[GGA-PBE] monoclinic Ca2Sc2S5 [C2/m, no. 12]: cell volume V (18 atoms) = 412.2 Å³
[BEEF-vdW] EuCdGeS4 [Ama2]: conventional cell volume = 706.2 Å³, number of formula units Z = 4, volume per atom = 25.22 Å³
[r²SCAN] orthorhombic GaAl3O6 [Pna2_1, no. 33]: unit cell volume = 368.4 Å³, number of formula units Z = 4
[PBE+D3(BJ)] orthorhombic AuInH4 [Cmmm, no. 65]: conventional cell volume = 140.6 Å³, number of formula units Z = 2, volume per atom = 11.72 Å³
[GGA-PBEsol] tetragonal Al4Fe2IrRh [P4/mmm, no. 123]: volume of the conventional unit cell (8 atoms) = 99.28 Å³, volume per atom = 12.41 Å³
[HSE] monoclinic Ti2TaNbC4 [P2/m, no. 10]: conventional cell volume = 84.08 Å³, number of formula units Z = 1
[PET-OMAD-S (machine-learned potential)] monoclinic In3GaN4 [Pm, no. 6]: unit cell volume = 115.4 Å³, number of formula units Z = 1
[B3LYP] SmCrO3 [Pnma]: unit-cell volume (20 atoms) = 231.8 Å³
[r2SCAN+rVV10] ZnBeTe2 [P-4m2]: cell volume = 2017 Å³, number of atoms in the cell = 80, volume per atom = 25.21 Å³
[LDA] rhombohedral SnPb3 [R3m, no. 160]: volume of the conventional unit cell (hexagonal axes) = 933.7 Å³, number of atoms in the cell = 24
[PET-OMat-S (machine-learned potential)] cubic MnCo3 [Pm-3m, no. 221]: volume of the unit cell = 41.33 Å³, number of atoms in the cell = 4
[r²SCAN] Zn2Ge2P3Sb [C2]: cell volume = 348.8 Å³, number of atoms in the cell = 16, volume per atom = 21.80 Å³
[r²SCAN] ZrTa2 [I4/mmm]: unit-cell volume = 355.7 Å³, number of formula units Z = 6
[PET-MAD-S 1.6 (machine-learned potential)] orthorhombic PtCu3 [Pmmm, no. 47]: volume of the unit cell = 50.39 Å³, number of formula units Z = 1
[HSE] monoclinic CaMgAsO4F [C2/c, no. 15]: unit-cell volume = 392.7 Å³, number of atoms in the cell = 32
[r2SCAN+rVV10] orthorhombic BaSrPdO3 [Fddd, no. 70]: volume of the conventional unit cell = 1548 Å³, number of atoms in the cell = 96, volume per atom = 16.12 Å³
[PET-OMat-S (machine-learned potential)] hexagonal LaCu2Ga3 [P6/mmm, no. 191]: volume of the unit cell (6 atoms) = 106.1 Å³
[r²SCAN] cubic Mn6SnO8 [Fm-3m, no. 225]: volume of the conventional unit cell = 700.2 Å³, number of atoms in the cell = 60
[B3PW91] orthorhombic RbLiI2 [Cmcm, no. 63]: unit cell volume = 666.6 Å³, number of formula units Z = 4
[PET-OMat-S (machine-learned potential)] monoclinic NbTi5C2N2 [C2, no. 5]: unit cell volume = 237.4 Å³, number of atoms in the cell = 20
[GGA-PBE] tetragonal zirconium oxysulfide [P4/nmm, no. 129]: unit cell volume = 83.35 Å³, number of formula units Z = 2
[GGA-PBEsol] Pd4Se [P-421c]: conventional cell volume = 153.9 Å³, number of atoms in the cell = 10
[PET-OMat-S (machine-learned potential)] tetragonal BeHgZn2S4 [I-42m, no. 121]: unit cell volume = 318.5 Å³, number of atoms in the cell = 16, volume per atom = 19.91 Å³
[r²SCAN] tetragonal Al4PN2Sb [P-4m2, no. 115]: unit cell volume = 128.8 Å³, number of formula units Z = 1, volume per atom = 16.11 Å³